Computed values

formula, space group, theory, result
Li2PtGa, F-43m, DFT-LDA, volume of the unit cell 207.6 Å³; number of atoms in the cell 16; volume per atom 12.97 Å³
Ti3CN2, C2/m, r2SCAN+D3(BJ), cell volume V (24 atoms) 229.3 Å³
Co5Al5Ga, Imm2, MACE-MPA-0 (machine-learned potential), volume of the conventional unit cell (22 atoms) 273.7 Å³
Mg5SSe4, R3m, PET-OMat-S (machine-learned potential), unit-cell volume (hexagonal axes) 785.1 Å³; number of formula units Z 3
Y2HfO5, Cmcm, r2SCAN meta-GGA, unit cell volume (Z = 4) 496.0 Å³
Ta3W2, R-3m, r2SCAN+SOC, "unit cell volume (hexagonal axes, 15 atoms) 256.1 Å³"
Ca2ZrTiO6, P4/mmm, GGA-PBEsol, cell volume V (10 atoms) 126.5 Å³; volume per atom 12.65 Å³
Mg2ZnO3, Immm, PET-MAD-S 1.6 (machine-learned potential), volume of the conventional unit cell (12 atoms) 113.2 Å³
PdTeI, P4_2/mmc, rev-vdW-DF2, unit-cell volume (12 atoms) 353.9 Å³
Gd4Bi2O9, I4/m, r2SCAN meta-GGA, unit cell volume (60 atoms) 1049 Å³
Ga7PBi6, I-4m2, r2SCAN+SOC, unit-cell volume (28 atoms) 850.6 Å³
LiZn12, I4/mmm, r2SCAN meta-GGA, unit-cell volume 389.2 Å³; number of atoms in the cell 26; volume per atom 14.97 Å³
ilmenite NaNbO3, -, HSE06 hybrid DFT, "unit cell volume (hexagonal axes, Z = 6) 386.7 Å³"
Ti3NbSe2, P4mm, r2SCAN meta-GGA, volume of the unit cell 114.7 Å³; number of formula units Z 1; volume per atom 19.12 Å³
Zn3Cd5S8, Cm, Stillinger-Weber (force field), unit cell volume 730.3 Å³; number of formula units Z 2; volume per atom 22.82 Å³
Y3Zn, P4/mmm, r2SCAN meta-GGA, conventional cell volume 112.9 Å³; number of formula units Z 1